Calculated properties

YZnSi (P63/mmc) was studied in r2SCAN meta-GGA, where its plasma frequency equals 4.35 eV, its Fermi-surface rms average of v_F equals 5.66 ×10⁵ m/s, its ρ·λ equals 15.3 ×10⁻¹⁶ Ω m², its lowest free-carrier plasma energy equals 3.97 eV, its ω_p,max equals 4.53 eV and its figure of merit ρλ along the optimal transport axis equals 14.2 ×10⁻¹⁶ Ω m². Within r2SCAN meta-GGA, ScZrPd (P4mm, #99) is found to have a plasma frequency of 3.85 eV, a Fermi-surface rms average of v_F of 3.96 ×10⁵ m/s, a ρ·λ of 14.1 ×10⁻¹⁶ Ω m², a lowest free-carrier plasma energy of 3.44 eV, an ω_p,max of 4.04 eV and a figure of merit ρλ along the optimal transport axis of 13.6 ×10⁻¹⁶ Ω m². Within r2SCAN meta-GGA, Pd4Ga (Fdd2, #43) is found to have a plasma frequency of 3.90 eV, a Fermi-surface rms average of v_F of 4.32 ×10⁵ m/s, a ρ·λ of 15.2 ×10⁻¹⁶ Ω m², a lowest free-carrier plasma energy of 3.77 eV, an ω_p,max of 4.03 eV and a figure of merit ρλ along the optimal transport axis of 14.5 ×10⁻¹⁶ Ω m². Ti3Te4 (C2/m, #12) was studied in r2SCAN+rVV10, where its plasma frequency equals 1.40 eV, its Fermi-surface rms average of v_F equals 1.92 ×10⁵ m/s, its ρ·λ equals 54.2 ×10⁻¹⁶ Ω m², its lowest free-carrier plasma energy equals 0.82 eV, its ω_p,max equals 1.74 eV and its figure of merit ρλ along the optimal transport axis equals 37.7 ×10⁻¹⁶ Ω m². Within r2SCAN meta-GGA, BaIr2Sb2 (P21/m, #11) is found to have a plasma frequency of 3.38 eV, a Fermi-surface rms average of v_F of 4.51 ×10⁵ m/s, a ρ·λ of 21.3 ×10⁻¹⁶ Ω m², a lowest free-carrier plasma energy of 2.19 eV, an ω_p,max of 4.31 eV and a figure of merit ρλ along the optimal transport axis of 13.6 ×10⁻¹⁶ Ω m². La3Au2Ga4 (C2/m, #12) was studied in r2SCAN meta-GGA, where its plasma frequency equals 2.41 eV, its Fermi-surface rms average of v_F equals 3.22 ×10⁵ m/s, its ρ·λ equals 29.7 ×10⁻¹⁶ Ω m², its lowest free-carrier plasma energy equals 2.08 eV, its ω_p,max equals 2.92 eV and its figure of merit ρλ along the optimal transport axis equals 19.8 ×10⁻¹⁶ Ω m². Within r2SCAN meta-GGA, MnPd5P (P4/mmm, #123) is found to have a plasma frequency of 4.65 eV, a Fermi-surface rms average of v_F of 7.10 ×10⁵ m/s, a ρ·λ of 16.7 ×10⁻¹⁶ Ω m², a lowest free-carrier plasma energy of 4.43 eV, an ω_p,max of 5.07 eV and a figure of merit ρλ along the optimal transport axis of 13.3 ×10⁻¹⁶ Ω m². Sc8Sb3PTe4 (R-3m, #166) was studied in r2SCAN meta-GGA, where its plasma frequency equals 3.09 eV, its Fermi-surface rms average of v_F equals 3.96 ×10⁵ m/s, its ρ·λ equals 21.9 ×10⁻¹⁶ Ω m², its lowest free-carrier plasma energy equals 2.79 eV, its ω_p,max equals 3.23 eV and its figure of merit ρλ along the optimal transport axis equals 19.9 ×10⁻¹⁶ Ω m². Within r2SCAN meta-GGA, ScMo5 (Cmmm, #65) is found to have a plasma frequency of 5.61 eV, a Fermi-surface rms average of v_F of 6.19 ×10⁵ m/s, a ρ·λ of 10.3 ×10⁻¹⁶ Ω m², a lowest free-carrier plasma energy of 4.73 eV, an ω_p,max of 6.10 eV and a figure of merit ρλ along the optimal transport axis of 9.11 ×10⁻¹⁶ Ω m². La2Rh4ZnGa3 (P-4m2, #115) was studied in r2SCAN meta-GGA, where its plasma frequency equals 3.37 eV, its Fermi-surface rms average of v_F equals 4.34 ×10⁵ m/s, its ρ·λ equals 19.8 ×10⁻¹⁶ Ω m², its lowest free-carrier plasma energy equals 2.63 eV, its ω_p,max equals 3.69 eV and its figure of merit ρλ along the optimal transport axis equals 16.6 ×10⁻¹⁶ Ω m². UScTc2 (P4/mmm, #123) was studied in r2SCAN meta-GGA, where its plasma frequency equals 4.78 eV, its Fermi-surface rms average of v_F equals 4.36 ×10⁵ m/s, its ρ·λ equals 10.5 ×10⁻¹⁶ Ω m², its lowest free-carrier plasma energy equals 4.72 eV, its ω_p,max equals 4.89 eV and its figure of merit ρλ along the optimal transport axis equals 9.97 ×10⁻¹⁶ Ω m². Sc2Mn4Zn3C3 (C2/c, #15) was studied in r2SCAN meta-GGA, where its plasma frequency equals 1.55 eV, its Fermi-surface rms average of v_F equals 1.34 ×10⁵ m/s, its ρ·λ equals 30.3 ×10⁻¹⁶ Ω m², its lowest free-carrier plasma energy equals 1.17 eV, its ω_p,max equals 1.77 eV and its figure of merit ρλ along the optimal transport axis equals 23.7 ×10⁻¹⁶ Ω m². Within r2SCAN meta-GGA, CsCl-type LiMg is found to have a plasma frequency of 7.27 eV, a Fermi-surface rms average of v_F of 10.3 ×10⁵ m/s and a ρ·λ of 9.84 ×10⁻¹⁶ Ω m². Fe2Pd3Cu3 (Immm) was studied in r2SCAN meta-GGA, where its plasma frequency equals 5.35 eV, its Fermi-surface rms average of v_F equals 5.38 ×10⁵ m/s, its ρ·λ equals 11.5 ×10⁻¹⁶ Ω m², its lowest free-carrier plasma energy equals 4.81 eV, its ω_p,max equals 6.03 eV and its figure of merit ρλ along the optimal transport axis equals 9.03 ×10⁻¹⁶ Ω m². Within r2SCAN meta-GGA, CaVOS2 (C2/m, #12) is found to have a plasma frequency of 1.17 eV, an ω_p,max of 1.50 eV and a figure of merit ρλ along the optimal transport axis of 71.7 ×10⁻¹⁶ Ω m². SrPdZnGe2 (I-4m2, #119) was studied in r2SCAN meta-GGA, where its plasma frequency equals 5.19 eV, its Fermi-surface rms average of v_F equals 8.16 ×10⁵ m/s, its ρ·λ equals 15.1 ×10⁻¹⁶ Ω m², its lowest free-carrier plasma energy equals 4.91 eV, its ω_p,max equals 5.71 eV and its figure of merit ρλ along the optimal transport axis equals 12.8 ×10⁻¹⁶ Ω m². AcMg4In2 (R-3m, #166) was studied in r2SCAN meta-GGA, where its plasma frequency equals 4.05 eV, its Fermi-surface rms average of v_F equals 7.05 ×10⁵ m/s, its ρ·λ equals 21.9 ×10⁻¹⁶ Ω m², its lowest free-carrier plasma energy equals 3.57 eV, its ω_p,max equals 4.26 eV and its figure of merit ρλ along the optimal transport axis equals 20.4 ×10⁻¹⁶ Ω m². Within r2SCAN meta-GGA, TlNiMnSe3 (P21/m, #11) is found to have a plasma frequency of 1.87 eV, a Fermi-surface rms average of v_F of 2.61 ×10⁵ m/s, a ρ·λ of 40.1 ×10⁻¹⁶ Ω m², a lowest free-carrier plasma energy of 1.05 eV, an ω_p,max of 2.65 eV and a figure of merit ρλ along the optimal transport axis of 22.2 ×10⁻¹⁶ Ω m². V2NiPt5 (Pbam, #55) was studied in r2SCAN meta-GGA, where its plasma frequency equals 3.45 eV, its Fermi-surface rms average of v_F equals 2.66 ×10⁵ m/s, its ρ·λ equals 13.1 ×10⁻¹⁶ Ω m², its lowest free-carrier plasma energy equals 3.25 eV, its ω_p,max equals 3.63 eV and its figure of merit ρλ along the optimal transport axis equals 12.1 ×10⁻¹⁶ Ω m². Within r2SCAN meta-GGA, Fe3C-type Pd3Si is found to have a plasma frequency of 2.71 eV, a Fermi-surface rms average of v_F of 4.43 ×10⁵ m/s, a ρ·λ of 31.9 ×10⁻¹⁶ Ω m², a lowest free-carrier plasma energy of 2.50 eV, an ω_p,max of 3.04 eV and a figure of merit ρλ along the optimal transport axis of 28.3 ×10⁻¹⁶ Ω m². Within r2SCAN meta-GGA, RbRhUS3 (Cmcm, #63) is found to have a plasma frequency of 1.49 eV, a Fermi-surface rms average of v_F of 2.59 ×10⁵ m/s, a ρ·λ of 69.1 ×10⁻¹⁶ Ω m², a lowest free-carrier plasma energy of 0.08 eV, an ω_p,max of 2.54 eV and a figure of merit ρλ along the optimal transport axis of 23.8 ×10⁻¹⁶ Ω m². Sc2Al3Si2 (C2/m) was studied in r2SCAN meta-GGA, where its plasma frequency equals 4.42 eV, its Fermi-surface rms average of v_F equals 6.66 ×10⁵ m/s, its ρ·λ equals 17.6 ×10⁻¹⁶ Ω m², its lowest free-carrier plasma energy equals 4.09 eV, its ω_p,max equals 4.73 eV and its figure of merit ρλ along the optimal transport axis equals 16.2 ×10⁻¹⁶ Ω m². Within r2SCAN meta-GGA, Mo2RhPt6 (C2/m, #12) is found to have a plasma frequency of 3.51 eV, a Fermi-surface rms average of v_F of 3.06 ×10⁵ m/s, a ρ·λ of 13.8 ×10⁻¹⁶ Ω m², a lowest free-carrier plasma energy of 2.94 eV, an ω_p,max of 4.30 eV and a figure of merit ρλ along the optimal transport axis of 9.98 ×10⁻¹⁶ Ω m². Tm2Au2In (P4/mbm, #127) was studied in r2SCAN meta-GGA, where its plasma frequency equals 4.20 eV, its Fermi-surface rms average of v_F equals 5.43 ×10⁵ m/s, its ρ·λ equals 16.6 ×10⁻¹⁶ Ω m², its lowest free-carrier plasma energy equals 3.12 eV, its ω_p,max equals 5.78 eV and its figure of merit ρλ along the optimal transport axis equals 9.00 ×10⁻¹⁶ Ω m². La2Ag2In (P4/mbm) was studied in r2SCAN meta-GGA, where its plasma frequency equals 3.29 eV, its Fermi-surface rms average of v_F equals 3.88 ×10⁵ m/s, its ρ·λ equals 18.6 ×10⁻¹⁶ Ω m², its lowest free-carrier plasma energy equals 2.96 eV, its ω_p,max equals 3.87 eV and its figure of merit ρλ along the optimal transport axis equals 13.9 ×10⁻¹⁶ Ω m². Within r2SCAN meta-GGA, NiInGa4 (P21/m, #11) is found to have a plasma frequency of 6.37 eV, a Fermi-surface rms average of v_F of 9.31 ×10⁵ m/s, a ρ·λ of 12.0 ×10⁻¹⁶ Ω m², a lowest free-carrier plasma energy of 5.31 eV, an ω_p,max of 7.99 eV and a figure of merit ρλ along the optimal transport axis of 8.08 ×10⁻¹⁶ Ω m². HfPd14Cu (P4/mmm, #123) was studied in r2SCAN meta-GGA, where its plasma frequency equals 4.47 eV, its Fermi-surface rms average of v_F equals 3.54 ×10⁵ m/s, its ρ·λ equals 10.4 ×10⁻¹⁶ Ω m², its lowest free-carrier plasma energy equals 3.89 eV, its ω_p,max equals 4.74 eV and its figure of merit ρλ along the optimal transport axis equals 9.64 ×10⁻¹⁶ Ω m². Ag5Au4Sb (P-1, #2) was studied in r2SCAN meta-GGA, where its plasma frequency equals 5.48 eV, its Fermi-surface rms average of v_F equals 9.15 ×10⁵ m/s, its ρ·λ equals 15.7 ×10⁻¹⁶ Ω m², its lowest free-carrier plasma energy equals 5.02 eV, its ω_p,max equals 5.84 eV and its figure of merit ρλ along the optimal transport axis equals 14.1 ×10⁻¹⁶ Ω m². Within r2SCAN+rVV10, Y8Ge3TeSe4 (R-3m, #166) is found to have a plasma frequency of 3.55 eV, a Fermi-surface rms average of v_F of 7.36 ×10⁵ m/s, a ρ·λ of 28.9 ×10⁻¹⁶ Ω m², a lowest free-carrier plasma energy of 3.54 eV, an ω_p,max of 3.57 eV and a figure of merit ρλ along the optimal transport axis of 28.8 ×10⁻¹⁶ Ω m². Within r2SCAN meta-GGA, Sr2Rh4GaGe3 (P-4m2, #115) is found to have a plasma frequency of 4.05 eV, a Fermi-surface rms average of v_F of 5.11 ×10⁵ m/s, a ρ·λ of 16.0 ×10⁻¹⁶ Ω m², a lowest free-carrier plasma energy of 2.94 eV, an ω_p,max of 4.51 eV and a figure of merit ρλ along the optimal transport axis of 12.8 ×10⁻¹⁶ Ω m². HfMoAg (P4/nmm, #129) was studied in r2SCAN meta-GGA, where its plasma frequency equals 4.35 eV, its Fermi-surface rms average of v_F equals 5.44 ×10⁵ m/s, its ρ·λ equals 14.7 ×10⁻¹⁶ Ω m², its lowest free-carrier plasma energy equals 3.84 eV, its ω_p,max equals 4.59 eV and its figure of merit ρλ along the optimal transport axis equals 13.7 ×10⁻¹⁶ Ω m². Within r2SCAN meta-GGA, Ag5SF2 (Cm, #8) is found to have a plasma frequency of 3.04 eV, a Fermi-surface rms average of v_F of 6.21 ×10⁵ m/s, a ρ·λ of 35.9 ×10⁻¹⁶ Ω m², a lowest free-carrier plasma energy of 0.94 eV, an ω_p,max of 4.86 eV and a figure of merit ρλ along the optimal transport axis of 14.5 ×10⁻¹⁶ Ω m².